1. ilmenite-type NiMnO3 in R-3, transition: Curie: PBE+U linear response, mean field mean-field T_C from linear-response exchange parameters 274 K